Calculated properties

According to r²SCAN, W_Hf in glassy La2Hf2O7 (site average, Fermi energy at the valence-band edge, relative to body-centred cubic tungsten and hexagonal close-packed hafnium) (remark: the same calculation in HSE06 failed its lab check; a learned potential made the glass) has a formation energy (charge +2) of 0.58 eV, a formation energy (charge +1) of 3.03 eV, a formation energy (charge 0) of 5.99 eV and a formation energy (charge -1) of 9.44 eV. According to r²SCAN, C_O in glassy LaAlO3 (mean of the sampled sites, Fermi energy at the valence band edge, μ_C from graphite, other μ from molecular O2) (remark: the same calculation in HSE06 failed its lab check; a learned potential made the glass) has a formation energy (charge +2) of 3.67 eV, a formation energy (charge +1) of 5.70 eV, a formation energy (charge 0) of 8.58 eV, a formation energy (charge -1) of 11.11 eV and a formation energy (charge -2) of 14.12 eV. At the r²SCAN level, Ag_i in glassy SiO2 (average over defect sites, E_F − E_VBM = 0 eV, fcc Ag reference) (remark: the same calculation in HSE06 failed its lab check; a learned potential made the glass) shows a formation energy (charge +1) of -1.33 eV, a formation energy (charge 0) of 2.75 eV and a formation energy (charge -1) of 8.07 eV.